Simulation summary

PBE+D3(BJ) predicts that a nanosheet of ordered Sb₂S₂.₅Se₀.₅ (space group No. 8) (1-layer) has a cleaving energy of 0.36 J m-2. r2SCAN meta-GGA gives V₂Mn₂Fe₅Al₄ (space group No. 63) a crystallographic density D_x of 6.36 g cm⁻³, an energy relative to the most stable decomposition products of 60 meV/atom, an E_coh of 4.34 eV atom⁻¹ and an electronic DOS g(E_F) of 0.20 per eV per atom. rVV10 gives a nanosheet of PbZnO₂ (space group No. 99) (N = 2 layers) a cleaving energy of 0.53 J m-2. r2SCAN meta-GGA predicts that fcc cobalt monohydride has a calculated minimum direct band gap of 0.22 eV. phonons alone in PBEsol, at 300 K predicts that B2 LiMg (space group No. 221) has an electron mean free path at 300 K of 15.3 nm. r2SCAN meta-GGA gives SrCuSb (space group No. 194) a net magnetization of 0.00 μB/atom. HSE06 hybrid DFT predicts that CuFe₃O₆ (space group No. 148) has a calculated minimum direct band gap of 1.89 eV. HSE06 hybrid DFT gives BaSnS₃ (space group No. 62) a calculated VBM–CBM gap of 1.69 eV. HSE06 hybrid DFT gives Na3Sc(BO3)2 (space group P-3m1) a calculated minimum direct band gap of 4.57 eV. HSE06@PBE gives zincblende indium monophosphide (space group No. 216) (-0.75% equibiaxial strain in (001)) a calculated min. direct gap of 1.346 eV. In the lab, unstrained InP (F-43m) shows a band gap of 1.42 eV. DFT (PBEsol) predicts that B1 zinc monoxide has a polycrystalline shear modulus in the Voigt-Reuss-Hill approximation of 69.44 GPa, a Hill-averaged Young's modulus of 185.5 GPa, an elastic stiffness c11 of 257.5 GPa, an elastic stiffness c12 of 153.3 GPa, an elastic stiffness c44 of 84.16 GPa and a maximum zone-centre phonon frequency ω_max of the modelled cell of 454.6 cm⁻¹. In experiments on ZnO (P63mc), the Young's modulus is 123.5 GPa (polycrystal, 298 K). In experiments on ZnO (wurtzite, P63mc), the shear modulus is 44 GPa (ceramic). r2SCAN meta-GGA predicts that Hf2PdSb3 (space group P-4m2) has a crystallographic density D_x of 10.37 g cm⁻³, an E_coh of 4.61 eV atom⁻¹ and an electronic DOS g(E_F) of 0.45 per eV per atom.